Calculated properties

| Crystal | Space group | Functional | Result |
|---|---|---|---|
| AcIrS | P2$_1$3 | r²SCAN | volume of the unit cell 264.5 Å³; number of formula units Z 4; volume per atom 22.04 Å³ |
| Zr2Ti3VN8 | Cm | GGA-PBEsol | unit cell volume (Z = 2) 279.8 Å³ |
| GaAl$_2$ | P-3m1 | LDA | volume of the unit cell (3 atoms) 48.11 Å³ |
| Rb$_2$PtI$_6$ | P4/mnc | r2SCAN+rVV10 | volume of the conventional unit cell (18 atoms) 693.4 Å³ |